Simulation summary

Calculations on RuFe₅ (space group C2/m) with r2SCAN+rVV10 (remark: another spin order may be lower) yield a magnetic moment of 13.99 μB per formula unit.